Computed values

FePd3B [Pnma]; DFT (r2SCAN); cell volume 269.4 Å³; number of atoms in the cell 20
SrPbCu2As2 [No. 164]; r2SCAN+SOC; cell volume 131.2 Å³; number of atoms in the cell 6
NaRhF6 [R-3]; SevenNet-l3i5 (machine-learned potential); cell volume (hexagonal axes) 373.2 Å³; number of atoms in the cell 24
ZrSnSiO6 [P-31c]; r2SCAN+rVV10; cell volume 189.7 Å³; number of atoms in the cell 18; volume per atom 10.54 Å³
ordered CaMnSi0.5Ge1.5 [No. 71]; DFT-PBE; cell volume (32 atoms) 629.4 Å³
W5Mo [Cmmm]; N12; cell volume (12 atoms) 188.6 Å³
PbBiCuFe2Se6 [No. 8]; DFT (r2SCAN); cell volume (Z = 4) 1096 Å³; volume per atom 24.90 Å³
Sn7C [No. 215]; PET-MAD-S 1.6 (machine-learned potential); cell volume (8 atoms) 235.9 Å³
Li4Au3Sb [No. 139]; PET-MAD-S 1.6 (machine-learned potential); cell volume 260.5 Å³; number of atoms in the cell 16
Hf2N2O [No. 139]; vdW-DF3-opt1; cell volume 172.9 Å³; number of atoms in the cell 10
La2SnO5 [No. 14]; DFT (r2SCAN); cell volume 496.0 Å³; number of formula units Z 4
BaZn2 [Imma]; MACE-MPA-0 (machine-learned potential); cell volume 320.6 Å³; number of atoms in the cell 12; volume per atom 26.71 Å³